DFT results

SiRu2O6 [P-31m]; HSEsol; theoretical electronic band gap: 0.00 eV